First-principles data

Crystal, Space group, Theory, Result
InTaO3, R-3, r²SCAN+rVV10, exfoliation energy normalised by in-plane area 18.12 meV/Å²
RhAsCl2, P3m1, r²SCAN+rVV10, exfoliation energy normalised by in-plane area 15.6 meV/Å²; exfoliation energy E_exf 44 meV per atom; electrostatic potential step across the monolayer 0.31 eV; vertical distance between the top and bottom atoms of a layer 4.75 Å
Ba2CuAu, R3m, r²SCAN+rVV10, exfoliation energy normalised by in-plane area 37.8 meV/Å²; exfoliation energy E_exf 172 meV per atom; single-layer electronic density of states at the Fermi energy 0.98 per eV per atom; monolayer work function 2.74 eV; vertical distance between the top and bottom atoms of a layer 4.09 Å
P (phosphorus), Cmce, r²SCAN+rVV10, exfoliation energy normalised by in-plane area 24.9 meV/Å²; exfoliation energy E_exf 92 meV per atom; monolayer ionization potential 5.19 eV; electron affinity (EA) of a single layer 4.17 eV; vertical distance between the top and bottom atoms of a layer 2.09 Å
Ca(OH)2 (slaked lime), P-3m1, r²SCAN+rVV10, exfoliation energy normalised by in-plane area 29.3 meV/Å²; exfoliation energy E_exf 65 meV per atom; monolayer ionization potential 5.23 eV; electron affinity (EA) of a single layer 0.78 eV; vertical distance between the top and bottom atoms of a layer 4.18 Å
CeS2I2, P-1, r²SCAN+rVV10, exfoliation energy normalised by in-plane area 12.7 meV/Å²; exfoliation energy E_exf 63 meV per atom; monolayer ionization potential 6.42 eV
HfZrBi4, P2/m, r²SCAN+rVV10, exfoliation energy normalised by in-plane area 25.2 meV/Å²; exfoliation energy E_exf 82 meV per atom; single-layer electronic density of states at the Fermi energy 0.37 per eV per atom; monolayer work function 4.40 eV; vertical distance between the top and bottom atoms of a layer 4.98 Å
TaPtSe5, Cmcm, r²SCAN+rVV10, exfoliation energy normalised by in-plane area 19.6 meV/Å²; exfoliation energy E_exf 70 meV per atom; single-layer electronic density of states at the Fermi energy 0.18 per eV per atom; monolayer work function 5.57 eV; vertical distance between the top and bottom atoms of a layer 3.94 Å
Na2NbI6, R-3, r²SCAN+rVV10, exfoliation energy normalised by in-plane area 12.2 meV/Å²
InGeSe3, P-31m, r²SCAN+rVV10, exfoliation energy normalised by in-plane area 16.4 meV/Å²; exfoliation energy E_exf 62 meV per atom; exfoliation energy for a more favorable stacking order 17.0 meV/Å²; monolayer ionization potential 6.29 eV